r2SCAN+U gives Na2SrCoO4 (No. 82) an in-plane (ab) hole effective mass of 13 m0.
r2SCAN+U gives Ti3O(PO4)3 (No. 11) a b-axis hole mass m_h,b of 3.7 m0.
r2SCAN+U predicts that FeSnSbO6 (No. 163) has an in-plane (ab) hole effective mass of 4.5 m0 and a hole effective mass along c of 1.7 m0.
r2SCAN+rVV10 predicts that FrRb2Au3Sb2 (No. 166) has an in-plane (ab) hole effective mass of 0.67 m0 and a hole effective mass along c of 0.34 m0.